Compound & Space group & Theory & Average interband contribution to Im(ε) in the 800–2500 nm range \\
\hline
LaMgZnIn2 & I-4m2 & DFT-r2SCAN & 36 \\
AgAu5Ge & P4/mmm & DFT-r2SCAN & 24 \\
Fe5Rh4Ir & P4/mmm & DFT-r2SCAN & 20 \\
Y2NiSi & P2_1/m & DFT-r2SCAN & 31 \\
La6Ir2Se3S & C2/m & r2SCAN+rVV10 & 19 \\
Hf4AlC3 & P63/mmc & DFT-r2SCAN & 23 \\
SmCu2Sn2 & P4/nmm & DFT-r2SCAN & 26 \\
ZrTaV2Ge2 & P4mm & DFT-r2SCAN & 40 \\
ZrPdSi & P2_1/m & DFT-r2SCAN & 23 \\
MgZr3Al & Cmcm & DFT-r2SCAN & 40 \\
TiTaB3 & Cmcm & DFT-r2SCAN & 36 \\
Mg2HfFeRh4 & P4/mmm & DFT-r2SCAN & 36 \\
Zr6CuC4 & Cmcm & DFT-r2SCAN & 31 \\
Ba2Ca3InAl5 & P-6m2 & DFT-r2SCAN & 39 \\
ErCr2Si2 & I4/mmm & DFT-r2SCAN & 20 \\
Sc4C2BiS & P-6m2 & DFT-r2SCAN & 16 \\